| formula | symmetry | theory | result |
|---|---|---|---|
| LuCoGaO4 | Cm | PBEsol | largest single-site spin moment (m_max) 2.314 μ_B |
| NaInNpS4 | Imma | r2SCAN+rVV10 | size of the spin moment per neptunium atom with spin-orbit interaction included 2.80 μ_B |